Computed values

r²SCAN gives KCuS (space group Pnma) a conventional cell volume of 352.6 Å³, a number of atoms in the cell of 12 and a volume per atom of 29.38 Å³.
r²SCAN predicts that Sr₂Ni₃Sb₂O₁₂ (space group C2/m, monoclinic) has a conventional cell volume (Z = 2) of 503.5 Å³.
r2SCAN+rVV10 predicts that CsLa3CCl6 (space group C2/m) has a conventional cell volume (44 atoms) of 1298 Å³.
r2SCAN+rVV10 gives LiCu₃HfS₄ (space group R3m, rhombohedral) a conventional cell volume (hexagonal axes) of 446.6 Å³ and a number of atoms in the cell of 27.